Computed values

[r2SCAN meta-GGA] Sc6RhAg (I4/mmm, No. 139): DOS at EF = 0.59 per eV per atom
[r2SCAN meta-GGA] U2CuSb4 (P-4m2): DOS at EF = 0.56 per eV per atom
[r2SCAN meta-GGA] Ca2HfTaN4 (P2/m, No. 10): DOS at EF = 0.19 per eV per atom
[r2SCAN meta-GGA] SrCuIn (P2_1/m, No. 11): DOS at EF = 0.54 per eV per atom
[r2SCAN meta-GGA] Ca2Ga (Pnma, No. 62): DOS at EF = 0.75 per eV per atom
[r2SCAN meta-GGA] V2PdPt5 (Pbam, No. 55): DOS at EF = 0.91 per eV per atom
[r2SCAN+rVV10] Ni2Te (P-3m1, No. 164): DOS at EF = 0.60 per eV per atom
[r2SCAN meta-GGA] SrLa2Pd4Ge4 (Immm, No. 71): DOS at EF = 0.63 per eV per atom